Calculated properties

Task: estimate the BLYP result for WV<sub>2</sub>TaC<sub>4</sub> (#160) (remark: doubtful: it includes the strain energy of another functional's geometry).
Answer: formation energy from the elements -0.33 eV/atom

Q: What does HSE06 give for the (110) surface of ZnGaON (Pca21) (ending in GaN over GaN, from the bulk band edges)?
A: The E<sub>vac</sub> − E<sub>CBM</sub> is 4.04 eV.